Calculated properties

When YScCSe (P63mc) is calculated with PET-OMat-S (machine-learned potential), the volume of the conventional unit cell is 147.3 Å³ and the number of formula units Z is 2.

When KCaF3 (Pm-3m) is calculated with PET-OMat-S (machine-learned potential), the volume of the conventional unit cell is 89.92 Å³ and the number of formula units Z is 1.